Q: What does DFT-r2SCAN give for the carbon-gallium pair (C_O–Ga_Si) in alpha-quartz SiO2 (remark: C_O–Ga_Si can rearrange into a lower defect)?
A: The binding energy ((C_O-Ga_Si)^0 formed from C_O^+ + Ga_Si^-, energy released on pairing) is 2.64 eV, the binding energy ((C_O-Ga_Si)^- formed from C_O^0 + Ga_Si^-, energy released on pairing) is 0.14 eV and the binding energy ((C_O-Ga_Si)^2- formed from C_O^- + Ga_Si^-, energy released on pairing) is -0.71 eV.

Task: estimate the PBE0 result for the carbon-vacancy pair (C_N–v_Al) in AlN (remark: C_N–v_Al(+5) can rearrange into a lower defect; C_N–v_Al(+5) may not be converged; C_N–v_Al can rearrange into a lower defect; C_N(+4) may not be converged; v_Al can rearrange into a lower defect).
Answer: binding energy ((C_N-v_Al)^5+ formed from C_N^4+ + v_Al^+, energy released on pairing) 6.81 eV

Q: What does DFT-r2SCAN give for the boron-silicon pair (B_Si–Si_N) in beta-Si3N4 (remark: B_Si–Si_N(0) can rearrange into a lower defect; B_Si–Si_N can rearrange into a lower defect)?
A: The binding energy ((B_Si-Si_N)^0 formed from B_Si^- + Si_N^+, energy released on pairing) is 1.71 eV.